{"formula": "MoPt", "sg": "Pmma", "xc": "PET-MAD-S 1.6 (machine-learned potential)", "unit-cell volume (Z = 2) [Å³]": 60.44}
{"formula": "Sr3CaCu2Sb2", "sg": "P-4m2", "xc": "HSE06 hybrid DFT", "unit-cell volume [Å³]": 234.7, "number of atoms in the cell": 8}
{"formula": "Na2S", "sg": "P6_3/mmc", "xc": "PBE+D4", "unit-cell volume (6 atoms) [Å³]": 121.0}
{"formula": "MgZn3O4", "sg": "Amm2", "xc": "rigid-ion Morse (force field)", "unit-cell volume [Å³]": 196.1, "number of atoms in the cell": 16}
{"formula": "SrRu2O6", "sg": "P-31m", "xc": "r2SCAN meta-GGA", "unit-cell volume (Z = 1) [Å³]": 122.8}
{"formula": "Hf2Nb3Mo", "sg": "Cmmm", "xc": "SevenNet-0 (machine-learned potential)", "unit-cell volume (12 atoms) [Å³]": 226.2, "volume per atom [Å³]": 18.85}
{"formula": "Ti4TaCrB4", "sg": "P3m1", "xc": "DFT (PBEsol)", "unit-cell volume [Å³]": 129.4, "number of formula units Z": 1, "volume per atom [Å³]": 12.94}
{"formula": "MgFeAlS4", "sg": "P3m1", "xc": "r2SCAN+rVV10", "unit-cell volume [Å³]": 142.7, "number of atoms in the cell": 7, "volume per atom [Å³]": 20.39}
{"formula": "TaNb2Si4Ge2", "sg": "P1", "xc": "r2SCAN+SOC", "unit-cell volume [Å³]": 135.3, "number of formula units Z": 1}
{"formula": "NiHfTa2O8", "sg": "Cm", "xc": "DFT (PBE)", "unit-cell volume (24 atoms) [Å³]": 330.5}
{"formula": "MgZrRhGa", "sg": "F-43m", "xc": "PET-OMat-S (machine-learned potential)", "unit-cell volume (Z = 4) [Å³]": 277.0, "volume per atom [Å³]": 17.31}
{"formula": "TaNi4", "sg": "R-3m", "xc": "r2SCAN meta-GGA", "unit-cell volume (hexagonal axes, Z = 3) [Å³]": 184.7}
{"formula": "CsCl-type TiRu", "xc": "DFT (PBE)", "unit-cell volume [Å³]": 29.25, "number of formula units Z": 1, "volume per atom [Å³]": 14.63}
{"formula": "Sc2Ni2Zn", "sg": "P4/mbm", "xc": "r2SCAN meta-GGA", "unit-cell volume [Å³]": 157.9, "number of formula units Z": 2}
{"formula": "Ag5PS4Cl2", "sg": "Amm2", "xc": "PET-OMAD-S (machine-learned potential)", "unit-cell volume [Å³]": 493.0, "number of formula units Z": 2, "volume per atom [Å³]": 20.54}
{"formula": "YAu8Al4", "sg": "I4/mmm", "xc": "r2SCAN meta-GGA", "unit-cell volume (26 atoms) [Å³]": 457.6, "volume per atom [Å³]": 17.60}
{"formula": "ScGeSbTe4", "sg": "I-4m2", "xc": "RPBE", "unit-cell volume [Å³]": 449.1, "number of formula units Z": 2, "volume per atom [Å³]": 32.08}
{"formula": "wurtzite SiGe", "sg": "P6_3mc", "xc": "DFT-LDA", "unit-cell volume [Å³]": 83.64, "number of formula units Z": 2, "volume per atom [Å³]": 20.91}
{"formula": "Sc6ZnIn3", "sg": "P21/m", "xc": "r2SCAN meta-GGA", "unit-cell volume [Å³]": 440.4, "number of formula units Z": 2}
{"formula": "AgPdF4", "sg": "C2/m", "xc": "r2SCAN meta-GGA", "unit-cell volume (12 atoms) [Å³]": 177.0}
{"formula": "Al2Ga3P3Se3", "sg": "Pm", "xc": "DFT (PBEsol)", "unit-cell volume [Å³]": 243.0, "number of formula units Z": 1}
{"formula": "Sn2Pb3Si3", "sg": "P3m1", "xc": "LAK", "unit-cell volume [Å³]": 265.3, "number of formula units Z": 1}
{"formula": "C15H18ClNO2", "sg": "P-1", "xc": "r2SCAN+rVV10", "unit-cell volume (74 atoms) [Å³]": 654.9, "volume per atom [Å³]": 8.850}
{"formula": "CoGe", "sg": "F-43m", "xc": "PET-OMat-S (machine-learned potential)", "unit-cell volume [Å³]": 146.0, "number of formula units Z": 4}
{"formula": "HgYOSe", "sg": "C2", "xc": "DFT-LDA", "unit-cell volume (16 atoms) [Å³]": 315.6, "volume per atom [Å³]": 19.73}
{"formula": "AlB4Sb3P2", "sg": "Fmm2", "xc": "rev-vdW-DF2", "unit-cell volume (Z = 4) [Å³]": 791.3}
{"formula": "BaPtSn3", "sg": "I4mm", "xc": "r2SCAN meta-GGA", "unit-cell volume (10 atoms) [Å³]": 271.3}
{"formula": "TaNbMo6", "sg": "Amm2", "xc": "DFT (PBEsol)", "unit-cell volume [Å³]": 252.9, "number of formula units Z": 2, "volume per atom [Å³]": 15.81}
{"formula": "Zn2InGaCl6", "sg": "C2/c", "xc": "r2SCAN+rVV10", "unit-cell volume [Å³]": 990.4, "number of atoms in the cell": 40, "volume per atom [Å³]": 24.76}
{"formula": "AlS", "sg": "Fmm2", "xc": "SevenNet-l3i5+D3(BJ) (machine-learned potential)", "unit-cell volume [Å³]": 340.4, "number of atoms in the cell": 16, "volume per atom [Å³]": 21.27}
{"formula": "Sr3Al2WO9", "sg": "P-3m1", "xc": "r2SCAN meta-GGA", "unit-cell volume (Z = 1) [Å³]": 170.4}
{"formula": "PbHgTeSe", "sg": "Cm", "xc": "PET-MAD-S 1.6 (machine-learned potential)", "unit-cell volume (Z = 4) [Å³]": 582.5}